DFT results

We ran DFT (r2SCAN) on Rh2PdAl3 [P4/mmm, no. 123] and found that its rhodium 4d density of states at the Fermi energy per eV per rhodium atom is 0.36, its palladium 4d density of states at the Fermi energy per eV per palladium atom is 0.25 and its aluminum 3p density of states at the Fermi energy per eV per aluminum atom is 0.21.

We ran DFT (r2SCAN) on rutile-type PdF2(100) (terminated by F over Pd) and found that its outward displacement of the outermost F atoms relative to the slab centre is 0.03 Å.

We ran DFT (r2SCAN) on the (111) surface of Ca2Rh [Fm-3m] (15.7 Å film) and found that its mean distance to the closest neighbouring atom is 2.972 Å, its z_max − z_min of the slab's atomic positions is 14.05 Å and its minimum nearest-neighbour distance is 2.955 Å.

We ran DFT (r2SCAN) on BeAl2B28 [P1, no. 1] and found that its hole effective mass at 2° from the b axis is 0.56 m₀, its valence-band hole effective mass at an angle of 26° to the reciprocal axis a* is 0.59 m₀ and its hole effective mass along [10−1] is 3.3 m₀.

We ran DFT (r2SCAN) on a complex of Lu at the Hf position and Mg at the Hf position in m-HfO2 and found that its lowest calculated energy vs. the NN pair (charge -3, separation 4.54 Å) is -0.07 eV.

When ZnSbAsO6 [P-31c, no. 163] is calculated with DFT (r2SCAN), the Sb NQCC (absolute value) is 93.4 MHz, the maximum antimony nuclear quadrupole resonance (NQR) frequency is 28.0 MHz, the arsenic electric field gradient (V_zz) is 2.02 ×10²¹ V/m², the EFG asymmetry parameter η at the As site is 0.00, the As NQCC (absolute value) is 15.2 MHz and the maximum arsenic nuclear quadrupole resonance (NQR) frequency is 7.59 MHz.

We ran MEAM (force field) on Fe7Ni2 [P-31m] and found that its bulk modulus B_0 is 174 GPa.

We ran r²SCAN+D3(BJ) on WMoSSe3 [P21/m, no. 11] (at 1 GPa) (remark: doubtful) and found that its effective mass of electrons is 0.81 m₀.

We ran WC on CrMoC2 [P-6m2, no. 187] and found that its calculated bandgap energy is 0.00 eV.

When FePd9Ga2 [P4/mmm] is calculated with DFT (r2SCAN), the iron electric field gradient (V_zz) is 0.08 ×10²¹ V/m², the EFG asymmetry parameter η at the Fe site is 0.00, the gallium electric field gradient (V_zz) is -0.06 ×10²¹ V/m², the EFG asymmetry parameter η at the Ga site is 0.00, the Ga NQCC (absolute value) is 0.253 MHz and the maximum gallium nuclear quadrupole resonance (NQR) frequency is 0.126 MHz.

When Ca4SbNSe [Cmcm, no. 63] is calculated with r²SCAN+rVV10, the electron mass parallel to the c-axis is 0.28 m₀, the electron effective mass along the a axis is 0.29 m₀ and the electron m* (∥ b) is 1.0 m₀.

We ran r²SCAN+rVV10 on FrGdZnTe3 [Cmcm, no. 63] and found that its average volume of francium atoms by Bader partitioning is 43.7 Å3, its average volume of gadolinium atoms by Bader partitioning is 18.5 Å3, its average volume of zinc atoms by Bader partitioning is 16.6 Å3 and its average volume of tellurium atoms by Bader partitioning is 47.3 Å3.

When p-type transport in Na2Sb2(C2O4)F6 [C2/c, no. 15] is calculated with r²SCAN + spin-orbit coupling, the maximum S²σ/τ at 300 K is 7.1 ×10¹⁰ W/(m K² s), the maximum S²σ/τ at 600 K is 15 ×10¹⁰ W/(m K² s) and the maximum S²σ/τ at 900 K is 21 ×10¹⁰ W/(m K² s).

When RbKUF6 [P-31c, no. 163] is calculated with r²SCAN+U, the rubidium electric field gradient (V_zz) is 3.31 ×10²¹ V/m², the EFG asymmetry parameter η at the Rb site is 0.09, the Rb NQCC (absolute value) is 10.7 MHz, the maximum rubidium nuclear quadrupole resonance (NQR) frequency is 5.36 MHz, the potassium electric field gradient (V_zz) is 1.69 ×10²¹ V/m² and the EFG asymmetry parameter η at the K site is 0.17.

We ran DFT (r2SCAN) on Sc3InO6 [R-3, no. 148] and found that its magnetization M is 0.00 Bohr magnetons per atom.

We ran DFT-PBEsol on Fe2TeS6 [P42/mnm, no. 136] (at 15 GPa) and found that its electronic DOS in a window of about ±0.4 eV centered on the Fermi energy is 0.637 states/eV per atom, its spin polarization near the Fermi level is -11.10 % and its largest atomic spin magnetic moment is 0.909 μB.

We ran DFT (r2SCAN) on Pd2HfO5 [P2/m, no. 10] (remark: the magnetic order is undecided) and found that its magnetization M is 0.02 Bohr magnetons per atom.

When AuCu3-type ScIn3 [Pm-3m, no. 221] is calculated with DFT (r2SCAN), the scattering efficiency of the strongest Raman line is 0 ×10⁻⁹ per cm per sr and the Raman efficiency (total) is 0 ×10⁻⁹ per cm per sr.

When La2MgSnO6 [P21/c, no. 14] is calculated with r²SCAN+U ΔSCF, scaled to measurement, the estimated lowest 4f→5d absorption energy of Ce³⁺ is 4.13 eV.

We ran hybrid DFT (HSE06) on CsLaPdO3 [C2/m] and found that its calculated bandgap energy is 2.11 eV.

We ran DFT (r2SCAN) on MgZrZn2 [P4/mmm, no. 123] and found that its average volume of magnesium atoms by Bader partitioning is 6.3 Å3, its average volume of zirconium atoms by Bader partitioning is 16.9 Å3 and its average volume of zinc atoms by Bader partitioning is 23.8 Å3.

When Sc2HfNb3N6 [C2/m, no. 12] is calculated with DFT (r2SCAN), the average volume of scandium atoms by Bader partitioning is 8.4 Å3, the average volume of hafnium atoms by Bader partitioning is 10.3 Å3, the average volume of niobium atoms by Bader partitioning is 11.5 Å3 and the average volume of nitrogen atoms by Bader partitioning is 11.7 Å3.

We ran r²SCAN+rVV10 on Y2BiO2(103)/Ba3Nb2O8(01-12) (remark: this method failed a lab check: work of separation) and found that its work of interfacial separation is 1.01 J m-2.

We ran DFT-PBEsol on a two-dimensional crystal of HfSn2S6 and found that its harmonic average of the effective mass of holes over crystal directions is 0.355 m₀.

When Cs2Rb2CdAs2 [R-3m] is calculated with r²SCAN+rVV10, the cesium electric field gradient (V_zz) is -0.084 ×10²¹ V/m², the EFG asymmetry parameter η at the Cs site is 0.00, the Cs NQCC (absolute value) is 0.0070 MHz, the maximum cesium nuclear quadrupole resonance (NQR) frequency is 0.0015 MHz, the rubidium electric field gradient (V_zz) is 6.93 ×10²¹ V/m² and the EFG asymmetry parameter η at the Rb site is 0.00.

We ran r²SCAN+rVV10 on C28H28CoN2O6 [P-1, no. 2] and found that its E_VBM − E_VBM(opposite spin) is 0.35 eV and its width of the fully spin-polarized energy window above the CBM is 0.02 eV.

When BiInO3 [Pnma, no. 62] is calculated with HISS, the calculated maximum gap around the Fermi energy is 4.377 eV and the calculated HOMO-LUMO gap is 4.377 eV.

When La3Pd4(11-20) [R-3, no. 148] (terminated by a half-occupied layer of Pd over La, Pd, La, Pd, La, 2 Pd, La and Pd) is calculated with DFT (r2SCAN), the surface energy is 0.98 J m-2.

When a neutral Ge antisite on the Si site (site 1 of 4) in SnGeSi4N8 [Pm, no. 6] (28-atom cell, from the pure elements) is calculated with DFT-PBEsol, the defect formation energy is 2.19 eV.

When KAuIn3 [I4mm, no. 107] is calculated with DFT (r2SCAN), the density of states at the Fermi level is 0.44 per eV per atom.

We ran DFT (r2SCAN) on Mg3MnNi8 [R3m] and found that its magnetization M is 0.62 Bohr magnetons per atom.

When a Sn self-interstitial in Zn2SnSe4 [I-4, no. 82] is calculated with hybrid DFT (HSE06) (remark: further charges may be stable), the E(+3/+4) - E_VBM is 0.30 eV, the E_CBM - E(+3/+4) is 1.47 eV, the E(0/+2) - E_VBM is 1.33 eV and the E_CBM - E(0/+2) is 0.44 eV.